{"formula": "Cu2MnSn", "sg": "Cmcm, orthorhombic", "xc": "DFT-r2SCAN", "volume of the conventional unit cell [Å³]": 240.2, "number of atoms in the cell": 16}
{"formula": "SrCuInSe3", "sg": "Cmcm", "xc": "DFT-PBEsol", "volume of the conventional unit cell [Å³]": 547.5, "number of atoms in the cell": 24}
{"formula": "ordered LaNi2Ge0.5Si1.5", "sg": "P-4m2, tetragonal", "xc": "DFT-r2SCAN", "volume of the conventional unit cell [Å³]": 163.3, "number of atoms in the cell": 10}
{"formula": "ordered Ag2CuPTe0.125S3.875", "sg": "P1, triclinic", "xc": "r2SCANh", "volume of the conventional unit cell [Å³]": 1291, "number of atoms in the cell": 64, "volume per atom [Å³]": 20.17}
{"formula": "Ti2SSe3", "sg": "P21/m, monoclinic", "xc": "rVV10", "volume of the conventional unit cell [Å³]": 265.7, "number of formula units Z": 2}
{"formula": "AgTa3O8", "sg": "Ibam, orthorhombic", "xc": "DFT-HSE06", "volume of the conventional unit cell [Å³]": 531.4, "number of formula units Z": 4, "volume per atom [Å³]": 11.07}
{"formula": "Pt4Au", "sg": "I4/m, tetragonal", "xc": "EAM (force field)", "volume of the conventional unit cell [Å³]": 153.8, "number of atoms in the cell": 10, "volume per atom [Å³]": 15.38}
{"formula": "TiSi2N4", "sg": "I-42d", "xc": "MACE-MPA-0 (machine-learned potential)", "volume of the conventional unit cell (Z = 4) [Å³]": 302.4, "volume per atom [Å³]": 10.80}
{"formula": "Fe6In2SnPb3", "sg": "Imm2", "xc": "PET-OMat-S (machine-learned potential)", "remark": "not the ground state", "volume of the conventional unit cell (24 atoms) [Å³]": 462.0}
{"formula": "Ca2MgH2O2", "sg": "I4/mmm", "xc": "r2SCAN+rVV10", "volume of the conventional unit cell (14 atoms) [Å³]": 178.5, "volume per atom [Å³]": 12.75}
{"formula": "LiGaSeS", "sg": "I212121, orthorhombic", "xc": "rev-vdW-DF2", "volume of the conventional unit cell (Z = 4) [Å³]": 350.9}
{"formula": "NaSeO2", "sg": "P2/c, monoclinic", "xc": "r2SCAN+rVV10", "volume of the conventional unit cell (Z = 4) [Å³]": 243.8}